Computed values

Crystal & Space group & Case & Functional & Result \\
\hline
Hg2SSe & P3m1 & - & PET-MAD-S 1.6 (machine-learned potential) & isotropic shear modulus μ (Hill approximation) 14.22 GPa; E$_{VRH}$ 38.95 GPa; elastic constant C$_{11}$ 68.76 GPa; elastic constant C$_{12}$ 42.45 GPa; elastic constant C$_{13}$ 35.98 GPa; elastic constant C$_{33}$ 82.94 GPa \\
W$_2$Br$_3$Cl$_3$ & Pmma & - & r²SCAN+U+rVV10 & E$_{form}$ -0.84 eV/atom \\
GaBP$_{2}$ & P3m1, No. 156 & +3.6% biaxial strain in the (0001) plane & PET-OMat-S (machine-learned potential) & direction-averaged lattice contribution to the thermal conductivity at 300 K 22.18 W/mK; 300 K lattice thermal conductivity (LTC) transverse to the c axis 21.14 W/mK; c-axis κ$_{lat}$ at 300 K 24.27 W/mK; Tr(κ$_{L}$)/3 at 300 K with zero isotopic mass variance 22.97 W/mK \\
NaAgBr2 & Pmmn & - & DFT-r2SCAN & magnetic moment 0.00 μB/atom \\